{"formula": "triclinic Cu8Mn7SnO16", "sg": "P-1, triclinic", "xc": "r2SCAN+U", "conventional cell volume [Å³]": 381.4, "number of atoms in the cell": 32, "volume per atom [Å³]": 11.92}
{"formula": "rock-salt TiN", "sg": "Fm-3m", "xc": "DFT (PBEsol)", "conventional cell volume [Å³]": 74.31, "number of atoms in the cell": 8}